Pd5AlSi (P4/mmm) was studied in DFT-r2SCAN, where its ħω_p (intraband, unscreened) equals 5.21 eV, its smallest principal Drude plasma energy ħω_p equals 4.98 eV, its lowest plasmon excitation energy equals 16.73 eV, its localized surface plasmon resonance quality factor −ε1/ε2 at 633 nm equals 0.07, its αs (opaque sample) equals 38 % and its luminous transmittance of a 10 nm thick film equals 17 %.

Within DFT-r2SCAN, RhPd2PtSn2 (Pmc2_1) is found to have a Rh 4d orbital occupancy per atom of 8.5, an occupied Rh 4d band center relative to the Fermi level of -2.22 eV, a Pd 4d orbital occupancy per atom of 9.4, an occupied Pd 4d band center relative to the Fermi level of -3.19 eV, a Pt 5d orbital occupancy per atom of 9.1 and an occupied Pt 5d band center relative to the Fermi level of -3.58 eV.